Computed values

hybrid DFT (HSE06) predicts that CuAlTeS (I212121) has a conventional cell volume of 366.9 Å³ and a number of formula units Z of 4.
MACE-MPA-0 (machine-learned potential) predicts that CaCr2PAs (I4mm) (remark: doubtful: it relaxed to a cell whose proportions differ from the given one's by over 8%) has a conventional cell volume of 174.5 Å³ and a number of atoms in the cell of 10.
GFN1-xTB (tight binding) gives GaInP₂ (#160) a conventional cell volume (hexagonal axes, 24 atoms) of 578.9 Å³.
DFT (r2SCAN) gives Cu₂STe (#122) a conventional cell volume (16 atoms) of 331.8 Å³.
r2SCAN+rVV10 gives Ga₃In₄Se₃ (#147) a conventional cell volume (40 atoms) of 1015 Å³.
DFT-PBEsol gives Al₂As₂In₃N₃ (#160) a conventional cell volume (hexagonal axes, Z = 3) of 534.7 Å³.
rev-vdW-DF2 predicts that Se₆SnTe₄Zr₄ (#156) has a conventional cell volume (Z = 1) of 412.8 Å³ and a volume per atom of 27.52 Å³.
WC gives In₂S₂Te (#71) a conventional cell volume (10 atoms) of 274.8 Å³ and a volume per atom of 27.48 Å³.
DFT (LDA) predicts that As₂GeSn (#160) has a conventional cell volume (hexagonal axes) of 336.1 Å³ and a number of formula units Z of 3.
r2SCAN+rVV10 gives Ta2W (I4/mmm) a conventional cell volume of 102.5 Å³ and a number of formula units Z of 2.
DFT (r2SCAN) gives Ag₃La₂Mg (#164) a conventional cell volume (Z = 2) of 300.7 Å³.
DFT (r2SCAN) predicts that Co₂Pr₃Sn₇ (#65) has a conventional cell volume of 579.1 Å³ and a number of formula units Z of 2.
MACE-MPA-0 (machine-learned potential) gives COScTa (#187) a conventional cell volume of 90.37 Å³ and a number of atoms in the cell of 8.
HSE06+D3 predicts that Cd₂Se₃Zn (#44) has a conventional cell volume of 308.5 Å³ and a number of formula units Z of 2.
PET-OMat-S (machine-learned potential) predicts that AlBSb₂ (#115) has a conventional cell volume of 96.47 Å³ and a number of formula units Z of 1.
DFT (r2SCAN) predicts that Ba₈O₉ (#139) has a conventional cell volume (Z = 4) of 1407 Å³.